Calculated properties

As measured, CdSe (hexagonal, P63mc) has a thermal conductivity of 6.9 W/(m K) (single crystal, along c, undoped). As measured, unstrained CdSe (P63mc) has a thermal conductivity of 0.063 W/(cm K), or 6.3 W/(m K) (300 K). As measured, unstrained CdSe (hexagonal, point group 6mm, P63mc) has a thermal conductivity of 6.2 W/(m K) (single crystal, in the basal plane, 293 K). We ran PBEsol on hexagonal CdSe (-2% (0001) biaxial strain) and found that its lowest optical phonon at the zone centre (negative if imaginary) is 30.79 cm⁻¹, its mean lattice thermal conductivity at 300 K is 6.195 W/(m K), its lattice thermal conductivity across the c axis at 300 K is 5.513 W/(m K), its lattice thermal conductivity along the c axis at 300 K is 7.559 W/(m K) and its mean lattice thermal conductivity at 300 K with a single isotope of each element is 6.359 W/(m K).

We ran r2SCAN on a VTi2CN2(11-20) slab (space group P3m1, no. 156) (film 4.4 angstroms in thickness) (remark: doubtful: it includes the strain energy of another functional's geometry) and found that its surface energy is 3.17 J/m2.

We ran PBEsol on VHf2LiN4 (space group I-4m2, no. 119) and found that its net magnetic moment is 0.00 μB/atom.

We ran PET-OMAD-S (machine-learned potential) on Ti3TaC4 (space group Pm-3m, no. 221) and found that its shear modulus (Hill average) is 173.3 GPa, its Young's modulus (Hill average) is 425.1 GPa, its highest zone-centre vibration of the computed cell is 663.7 cm⁻¹, its energy of mixing from TaC and TiC in the Fm-3m structure is -64.21 meV/atom, its Poisson's ratio (Hill average) is 0.227 and its longitudinal speed of sound in a polycrystal is 8.025 km/s.